Calculated properties

| formula | space group | case | method | remark | result |
|---|---|---|---|---|---|
| Ti$_{6}$In$_{2}$N | No. 123 | - | DFT (PBEsol) | - | mean density of states in a window of roughly ±0.2 eV centred on E$_{F}$ 1.207 states/eV per atom; modulus of rigidity (Hill average) 58.02 GPa; modulus of elasticity (Hill average) 152.7 GPa; elastic constant C$_{11}$ 205.2 GPa; elastic constant C$_{12}$ 121.6 GPa; elastic constant C$_{13}$ 109.7 GPa |
| Hf$_{3}$WN$_{4}$ | No. 65 | - | r²SCAN+rVV10 | - | mean density of states in a window of roughly ±0.2 eV centred on E$_{F}$ 0.257 states/eV per atom |
| Ba2SbO6 | Fm-3m | - | r²SCAN+rVV10 | doubtful: a missing or small moment may come from starting with too little spin, or none | mean density of states in a window of roughly ±0.2 eV centred on E$_{F}$ 1.414 states/eV per atom |
| V$_{6}$CrMn | No. 65 | pressurized to 5 GPa | r²SCAN-L | - | mean density of states in a window of roughly ±0.2 eV centred on E$_{F}$ 1.239 states/eV per atom |
| BaBiSe$_{3}$ | No. 74 | - | MS-PBEl | - | mean density of states in a window of roughly ±0.2 eV centred on E$_{F}$ 0.184 states/eV per atom |
| ZrV | No. 129 | - | rev-vdW-DF2 | - | mean density of states in a window of roughly ±0.2 eV centred on E$_{F}$ 1.179 states/eV per atom; mean Fermi speed 2.873 10⁵ m/s |
| TaWN$_{2}$ | No. 26 | lattice fixed to that of TaNbN$_{2}$ | HSE06 hybrid DFT | - | mean density of states in a window of roughly ±0.2 eV centred on E$_{F}$ 0.400 states/eV per atom |
| TiPtAl2 | P4/mmm | - | DFT-LDA | - | mean density of states in a window of roughly ±0.2 eV centred on E$_{F}$ 0.363 states/eV per atom; mean Fermi speed 3.651 10⁵ m/s; bare c-axis plasma frequency ω$_{p}$,c 4.003 eV; mean ρ$_{0}$ × λ over crystal directions 20.57 10⁻¹⁶ Ω m²; resistivity–mean free path product in the basal plane 22.23 10⁻¹⁶ Ω m²; product of resistivity and electron mean free path along the c direction 17.89 10⁻¹⁶ Ω m² |